Simulation summary

[r2SCAN meta-GGA] Sc6As2PSe3 [C2/m]: mean separation ⟨d⟩ between arsenic and its 6 closest neighbors = 2.739 angstrom, mean separation ⟨d⟩ between phosphorus and its 6 closest neighbors = 2.676 angstrom